First-principles data

Compound, Symmetry, Theory, Unit cell volume (Z = 4) [Å³], Volume per atom [Å³]
cubic Cr12Pd3Rh, Fm-3, MS1, 775.2, 12.11